According to HSE06, NaLiCuPO4 in P62 has a net magnetic moment μ of 0.0 Bohr magnetons per atom.
At the r²SCAN+D3(BJ) level, Mo3S3Se2Te in P3m1 (+1.6% uniaxial strain along [1-100]) shows a wavenumber of the lowest-lying optical phonon at the Brillouin zone centre (negative if imaginary) of 21.08 1/cm.